At the r²SCAN level, tetragonal Sr2In5Sn (I4mm) shows a shortest In–In distance of 2.99 Å, a shortest In–Sn distance of 3.08 Å and a shortest Sr–Sn distance of 3.44 Å.

At the r2SCAN+rVV10 with HSE06 band edges level, tetragonal Ta2Se(001) on cubic GaSb(110) (remark: this method failed a lab check: a barrier's change between two metals on one substrate) shows an n-SBH of 0.156 eV and a p-SBH of 0.459 eV.